* CaCuScSe3 (P21/m): DFT (r2SCAN) elastic stiffness constant C11 76.0 GPa, elastic stiffness constant C12 29.8 GPa, elastic stiffness constant C13 51.9 GPa, elastic stiffness constant C22 131 GPa, elastic stiffness constant C23 35.7 GPa, elastic stiffness constant C33 81.2 GPa
* InVF₆ (R3̄): r2SCAN+U elastic stiffness constant C15 5.3 GPa
* BaPdSi₃ (I4mm): DFT (r2SCAN) elastic stiffness constant C11 138 GPa, elastic stiffness constant C12 61.3 GPa, elastic stiffness constant C13 53.5 GPa, elastic stiffness constant C33 120 GPa, elastic stiffness constant C44 59.6 GPa, elastic stiffness constant C66 45.2 GPa
* BaMg₂(BO₃)₂ (P1̄): DFT (r2SCAN) elastic stiffness constant C45 3.3 GPa, elastic stiffness constant C46 1.3 GPa, elastic stiffness constant C56 -2.5 GPa
* Ag₇IrF₁₂ (P1̄): DFT (r2SCAN) elastic stiffness constant C44 8.7 GPa, elastic stiffness constant C55 8.7 GPa, elastic stiffness constant C66 11.6 GPa, elastic stiffness constant C14 -1.9 GPa, elastic stiffness constant C15 5.5 GPa, elastic stiffness constant C16 -4.2 GPa
* LiMo₂SbO₈ (C2/c): DFT (r2SCAN) elastic stiffness constant C11 116 GPa, elastic stiffness constant C12 36.3 GPa, elastic stiffness constant C13 28.4 GPa, elastic stiffness constant C22 128 GPa, elastic stiffness constant C23 37.6 GPa, elastic stiffness constant C33 144 GPa
* W₄Cr₃ (P6/mmm): DFT (r2SCAN) elastic stiffness constant C11 461 GPa, elastic stiffness constant C12 272 GPa, elastic stiffness constant C13 182 GPa, elastic stiffness constant C33 547 GPa, elastic stiffness constant C44 96.6 GPa
* C₁₂H₁₆Br₂CuN₄O₂ (P1̄): r2SCAN+rVV10 elastic stiffness constant C24 0.5 GPa, elastic stiffness constant C25 2.4 GPa, elastic stiffness constant C26 1.1 GPa, elastic stiffness constant C34 -3.0 GPa, elastic stiffness constant C35 2.8 GPa, elastic stiffness constant C36 -1.9 GPa
* C₆H₁₄N₄O₂ (C2/c): r2SCAN+rVV10 elastic stiffness constant C44 6.6 GPa, elastic stiffness constant C55 6.9 GPa, elastic stiffness constant C66 31.5 GPa, elastic stiffness constant C15 2.1 GPa, elastic stiffness constant C25 6.4 GPa, elastic stiffness constant C35 -9.8 GPa
* BiAlO₃ (R3m): DFT (r2SCAN) elastic stiffness constant C11 306 GPa, elastic stiffness constant C12 89.8 GPa, elastic stiffness constant C13 31.9 GPa, elastic stiffness constant C33 275 GPa, elastic stiffness constant C44 40.6 GPa, elastic stiffness constant C14 -38.7 GPa
* Ir3Zn7 (C2/m): DFT (r2SCAN) elastic stiffness constant C46 -7.4 GPa
* Ba₂GaRuO₆ (Fm3̄m): DFT (r2SCAN) elastic stiffness constant C11 254 GPa, elastic stiffness constant C12 124 GPa, elastic stiffness constant C44 116 GPa
* Sc₂RhPd (P4/mmm): DFT (r2SCAN) elastic stiffness constant C11 185 GPa, elastic stiffness constant C12 101 GPa, elastic stiffness constant C13 114 GPa, elastic stiffness constant C33 180 GPa, elastic stiffness constant C44 51.8 GPa, elastic stiffness constant C66 43.6 GPa
* ZrFeB₄ (Cmmm): DFT (r2SCAN) elastic stiffness constant C44 191 GPa, elastic stiffness constant C55 172 GPa, elastic stiffness constant C66 229 GPa
* Ti₃CS (Cmcm): DFT (r2SCAN) elastic stiffness constant C44 78.5 GPa, elastic stiffness constant C55 127 GPa, elastic stiffness constant C66 140 GPa
* enargite-type Cu₃SbS₄: DFT (r2SCAN) elastic stiffness constant C11 118 GPa, elastic stiffness constant C12 59.3 GPa, elastic stiffness constant C13 45.5 GPa, elastic stiffness constant C22 118 GPa, elastic stiffness constant C23 45.4 GPa, elastic stiffness constant C33 153 GPa
* MgMnGaO4 (P4122): r2SCAN+U elastic stiffness constant C11 321 GPa, elastic stiffness constant C12 77.1 GPa, elastic stiffness constant C13 129 GPa, elastic stiffness constant C33 212 GPa, elastic stiffness constant C44 92.8 GPa, elastic stiffness constant C66 37.8 GPa
* Na₄NiTeO₆ (P1̄): r2SCAN+U elastic stiffness constant C11 201 GPa, elastic stiffness constant C12 35.4 GPa, elastic stiffness constant C13 54.9 GPa, elastic stiffness constant C22 157 GPa, elastic stiffness constant C23 36.5 GPa, elastic stiffness constant C33 166 GPa
* BaSrSiSe4 (P21/m): r2SCAN+rVV10 elastic stiffness constant C11 60.1 GPa, elastic stiffness constant C12 16.4 GPa, elastic stiffness constant C13 25.8 GPa, elastic stiffness constant C22 63.1 GPa, elastic stiffness constant C23 17.4 GPa, elastic stiffness constant C33 49.0 GPa
* Mg₃Ru₅P₄ (Pm): DFT (r2SCAN) elastic stiffness constant C11 249 GPa, elastic stiffness constant C12 107 GPa, elastic stiffness constant C13 111 GPa, elastic stiffness constant C22 262 GPa, elastic stiffness constant C23 155 GPa, elastic stiffness constant C33 328 GPa
* Pd₂P₂O₇ (C2/m): DFT (r2SCAN) elastic stiffness constant C11 104 GPa, elastic stiffness constant C12 59.3 GPa, elastic stiffness constant C13 72.1 GPa, elastic stiffness constant C22 280 GPa, elastic stiffness constant C23 108 GPa, elastic stiffness constant C33 129 GPa
* C16H16O3 (P-1): r2SCAN+rVV10 elastic stiffness constant C44 10.0 GPa, elastic stiffness constant C55 2.9 GPa, elastic stiffness constant C66 5.2 GPa, elastic stiffness constant C14 -1.1 GPa, elastic stiffness constant C15 1.2 GPa, elastic stiffness constant C16 -0.7 GPa
* Mg₈Sn₃Ge (Pm3̄m): DFT (r2SCAN) elastic stiffness constant C11 95.6 GPa, elastic stiffness constant C12 24.3 GPa, elastic stiffness constant C44 41.3 GPa
* C₁₆H₂₈Cl₂N₄PdS₂ (P1̄): r2SCAN+rVV10 elastic stiffness constant C24 1.3 GPa, elastic stiffness constant C25 -0.7 GPa, elastic stiffness constant C26 1.0 GPa, elastic stiffness constant C34 -2.0 GPa, elastic stiffness constant C35 -0.3 GPa, elastic stiffness constant C36 0.9 GPa
* TbMoO₄Br (P1̄): DFT (r2SCAN) elastic stiffness constant C45 2.1 GPa, elastic stiffness constant C46 4.3 GPa, elastic stiffness constant C56 0.8 GPa
* YPdGa₂ (Cmcm): DFT (r2SCAN) elastic stiffness constant C11 187 GPa, elastic stiffness constant C12 68.3 GPa, elastic stiffness constant C13 94.1 GPa, elastic stiffness constant C22 183 GPa, elastic stiffness constant C23 59.1 GPa, elastic stiffness constant C33 155 GPa
* Y2PtGa3 (Cm): DFT (r2SCAN) elastic stiffness constant C11 174 GPa, elastic stiffness constant C12 67.7 GPa, elastic stiffness constant C13 48.5 GPa, elastic stiffness constant C22 167 GPa, elastic stiffness constant C23 82.6 GPa, elastic stiffness constant C33 156 GPa
* SrCaGe2 (Pmc21): DFT (r2SCAN) elastic stiffness constant C44 28.1 GPa, elastic stiffness constant C55 43.5 GPa, elastic stiffness constant C66 34.9 GPa
* Sr₂Ru₂CP₂ (C2/m): DFT (r2SCAN) elastic stiffness constant C44 53.2 GPa, elastic stiffness constant C55 44.5 GPa, elastic stiffness constant C66 47.3 GPa, elastic stiffness constant C15 5.2 GPa, elastic stiffness constant C25 19.8 GPa, elastic stiffness constant C35 -11.9 GPa
* Cu₂CdGeSe₂S₂ (C2): DFT (r2SCAN) elastic stiffness constant C46 -1.0 GPa
* Ti₅TaFe₆ (Cmmm): DFT (r2SCAN) elastic stiffness constant C44 84.0 GPa, elastic stiffness constant C55 83.8 GPa, elastic stiffness constant C66 94.8 GPa
* Ti3NiC (Cmcm): DFT (r2SCAN) elastic stiffness constant C44 79.6 GPa, elastic stiffness constant C55 93.5 GPa, elastic stiffness constant C66 89.6 GPa